Calculations on Fe4Zr3Ge4 in Immm with DFT-r2SCAN yield a volume of the unit cell of 345.2 Å³ and a number of atoms in the cell of 22.